First-principles data

crystal; space group; functional; energy separation to the next valence band of the same spin [eV]
NiTeO3; Pnma; r2SCAN+U; 0.13
tetragonal Cu₁₀Co₄MnSn₅S₂₀; I4̄, No. 82; r2SCAN meta-GGA; 0.00
NiFeNbO4F2; Pm; r2SCAN+U; 0.08
monoclinic Li₄NiNbO₆; C2, No. 5; r2SCAN+U; 0.69
monoclinic BiMnS₂Br; C2/m, No. 12; r2SCAN meta-GGA; 0.14
SrCaCu2O4; I4/mmm; r2SCAN meta-GGA; 0.98
monoclinic RbHgBeF₆; C2, No. 5; r2SCAN meta-GGA; 0.50
Mn(SO4)Cl; C2/c; r2SCAN+U; 0.01
Na2CaMnAl2(PO4)2(OH)2F4; P-1; r2SCAN+U; 0.44
monoclinic C₁₄H₁₄MnN₁₀; P2₁/c, No. 14; r2SCAN+rVV10; 0.00
orthorhombic Cu₂NiO₃; Pmmn, No. 59; r2SCAN+U; 0.00
BaFeAtO6; P312; r2SCAN+U; 0.05
Rb4TlZn3F12; Im-3m; r2SCAN meta-GGA; 1.69
triclinic Ba₂GdGaS₅; P1̄, No. 2; r2SCAN+rVV10; 0.10
AgMnF6; I4/mmm; r2SCAN+U; 0.29
orthorhombic KNa₂PuO₅; Immm, No. 71; r2SCAN meta-GGA; 0.00